{"formula": "tetragonal NaMgP", "sg": "P4/nmm, no. 129", "xc": "DFT (r2SCAN)", "magnetic moment [μB per atom]": 0.00}
{"formula": "orthorhombic TaPt₂", "sg": "Immm, no. 71", "xc": "DFT (r2SCAN)", "magnetic moment [μB per atom]": 0.00}
{"formula": "RbGaSiF6", "sg": "F-43m", "xc": "r²SCAN+rVV10", "magnetic moment [μB per atom]": 0.00}
{"formula": "orthorhombic KAgY₂Se₄", "sg": "Imma, no. 74", "xc": "DFT (r2SCAN)", "magnetic moment [μB per atom]": 0.00}